{"formula": "Ba₆NpO₈", "sg": "Fm3̄m", "xc": "r2SCAN", "net moment [μB/atom]": 0.00}